Na2Lu(CO3)2F (C2/c); r2SCAN shifted to the HSE06 gap; static refractive index n(0) 1.58; electronic part of the relative permittivity (εel) 2.49; index of refraction n for 589 nm light 1.59; optical anisotropy Δn in the long-wavelength limit 0.069; birefringence value (Δn) at λ = 589 nm 0.072; Abbe number 67